Crystal	Symmetry	Functional	Remark	Result
La2(CN2)3	No. 167	DFT (r2SCAN)	-	unit cell volume (hexagonal axes, Z = 6) 1280 Å³
Sb2SeTe2	No. 160	PBE+D3(BJ)	-	volume of the conventional unit cell (hexagonal axes) 443.1 Å³; number of atoms in the cell 15
CaSn3SeS3	No. 123	DFT (PBEsol)	-	unit cell volume 193.1 Å³; number of atoms in the cell 8
V2NbCN2	No. 44	r2SCAN+SOC	-	unit-cell volume 247.6 Å³; number of formula units Z 4
Ba3V4O13 (barium vanadium oxide)	No. 15	DFT (PBEsol)	-	unit cell volume (80 atoms) 1328 Å³
Rb2SbNbO6	Fm-3m	DFT-LDA	-	unit-cell volume 515.3 Å³; number of atoms in the cell 40
SrCaNBr	R-3m	DFT (PBEsol)	-	unit-cell volume (hexagonal axes) 521.1 Å³; number of atoms in the cell 24; volume per atom 21.71 Å³
TiW3S7Se	No. 156	GFN1-xTB (tight binding)	doubtful: it relaxed to a cell whose proportions differ from the given one's by over 8%	conventional cell volume 204.2 Å³; number of formula units Z 1
Li2ZnSi (lithium zinc silicide)	No. 194	DFT (r2SCAN)	-	unit cell volume 124.9 Å³; number of formula units Z 2; volume per atom 15.61 Å³
NaBaP (sodium barium phosphide)	No. 189	r2SCAN+rVV10	-	cell volume 252.3 Å³; number of atoms in the cell 9
NbWS4 (niobium tungsten sulfide)	No. 51	optB88-vdW	-	unit cell volume (Z = 2) 229.9 Å³
NaClO2	C2/c	DFT (r2SCAN)	-	cell volume V 235.5 Å³; number of atoms in the cell 16
Hf-Cu-Sn compound HfCuSn	No. 194	hybrid DFT (HSE06)	-	volume of the unit cell (6 atoms) 110.0 Å³; volume per atom 18.33 Å³
Hf2ZrTiS8	P2/m	PBE+D3(BJ)	-	unit-cell volume 249.3 Å³; number of atoms in the cell 12
RuOF2	Pm	r2SCAN+rVV10	-	unit cell volume 96.80 Å³; number of formula units Z 2
NaVF6 (sodium vanadium fluoride)	No. 225	r2SCAN+U	-	unit cell volume (32 atoms) 532.5 Å³